Computed values

orthorhombic IrSi; PBEsol; unit cell volume: 111.9 Å³; number of atoms in the cell: 8
Ba3Ta2O3S4 (space group #173); HSE06; unit cell volume: 559.6 Å³; number of formula units Z: 2
rock-salt RbH; B3LYP; unit cell volume: 225.4 Å³; number of formula units Z: 4
AlYPd2 (space group #123); TM; unit cell volume: 69.13 Å³; number of formula units Z: 1; volume per atom: 17.28 Å³
InSnSb (space group P63mc); r2SCAN+rVV10; unit cell volume: 174.9 Å³; number of atoms in the cell: 6
Ta4NbCr (space group #123); r2SCAN; unit cell volume: 101.9 Å³; number of atoms in the cell: 6
Ba3BiSb (space group #14); r2SCAN+rVV10; unit cell volume: 902.6 Å³; number of formula units Z: 4; volume per atom: 45.13 Å³
PbHfO3 (space group Pnma); PBE; unit cell volume (20 atoms): 284.8 Å³
Mg2Hg3Te5 (space group F222); PBEsol; unit cell volume: 1361 Å³; number of formula units Z: 4
Cu2CdSiS4 (space group #12); r2SCAN+rVV10; unit cell volume (32 atoms): 629.1 Å³
C10H24Cl2GeP2 (space group #15); r2SCAN+rVV10; unit cell volume: 1465 Å³; number of formula units Z: 4
Sc3TaCo4 (space group #123); PBEsol; unit cell volume: 115.9 Å³; number of atoms in the cell: 8
CaMoSe4 (space group #88); r2SCAN; unit cell volume: 670.1 Å³; number of formula units Z: 4
BaSrTi2O6 (space group #225); PBE; unit cell volume (40 atoms): 506.2 Å³; volume per atom: 12.65 Å³
LuBr2 (space group #225); PET-OMAD-S (machine-learned potential); unit cell volume (Z = 4): 313.7 Å³
Ag2CuSi (space group #123); r2SCAN; unit cell volume (4 atoms): 61.32 Å³; volume per atom: 15.33 Å³
MgGaAs (space group #5); MACE-MPA-0 (machine-learned potential) (remark: doubtful); unit cell volume: 280.1 Å³; number of atoms in the cell: 12; volume per atom: 23.34 Å³
LaFAt2 (space group #160); PET-MAD-S 1.6+D3(BJ) (machine-learned potential); unit cell volume (hexagonal axes): 388.6 Å³; number of formula units Z: 3
BaPbF2Br2 (space group #166); PBE; unit cell volume (hexagonal axes, 18 atoms): 544.4 Å³
MgCd2STeSe (space group C2/c); PET-OMat-S (machine-learned potential); unit cell volume (Z = 4): 577.9 Å³; volume per atom: 24.08 Å³
wurtzite GaP (space group P63mc); rSCAN; unit cell volume (4 atoms): 82.17 Å³
MgGa2Br8 (space group P-3); r2SCAN+rVV10; unit cell volume (11 atoms): 352.9 Å³
HfBr4 (space group P2/c); r2SCAN+rVV10; unit cell volume: 317.4 Å³; number of atoms in the cell: 10
VNiAs (space group #62); r2SCAN; unit cell volume (12 atoms): 158.8 Å³